First-principles data

1. Ge4 Si1 Sn5 (I4̄, no. 82): PBEsol volume of the unit cell 565.1 Å³, number of formula units Z 2
2. Ag1 Mg1 Zn2 (I4/mmm, no. 139): r²SCAN conventional cell volume (Z = 2) 128.2 Å³
3. cubic Li3Bi (Fm-3m): MACE-MPA-0 (machine-learned potential) volume of the conventional unit cell 303.9 Å³, number of atoms in the cell 16
4. BaZn2SiSn (I4mm): r2SCAN+SOC volume of the conventional unit cell (10 atoms) 230.8 Å³, volume per atom 23.08 Å³
5. Er1 N4 Np1 Sr2 (P2/m, no. 10): r²SCAN cell volume (8 atoms) 128.2 Å³
6. As1 Bi1 Cs3 Na2 Rb1 (P3m1, no. 156): WC unit cell volume (8 atoms) 325.0 Å³
7. Au1 Li2 Sb1 (F4̄3m, no. 216): PBEsol volume of the unit cell 275.6 Å³, number of atoms in the cell 16
8. Ba1 Li2 S4 Sn1 (I4̄2m, no. 121): r2SCAN+rVV10 volume of the conventional unit cell (Z = 2) 377.1 Å³
9. Pd2GaAl2 (C2/m): optPBE-vdW unit cell volume 165.5 Å³, number of atoms in the cell 10
10. Cs1 I5 Zn2 (C2, no. 5): SCAN volume of the unit cell (Z = 2) 669.6 Å³
11. Cu4 S1 Se4 Sr4 Te1 (P1̄, no. 2): MACE-MPA-0 (machine-learned potential) unit cell volume 365.8 Å³, number of atoms in the cell 14
12. B2 Mg3 O6 (Pnnm, no. 58): MACE-MPA-0 (machine-learned potential) volume of the conventional unit cell (22 atoms) 211.6 Å³